At the GGA-PBEsol level, orthorhombic Pb₂GeSiO₈ (Cmm2) shows a conventional cell volume of 267.8 Å³ and a number of formula units Z of 2.